[MACE-MPA-0 (machine-learned potential)] YBiO2Te (P21/m): cell volume V = 216.9 Å³, number of atoms in the cell = 10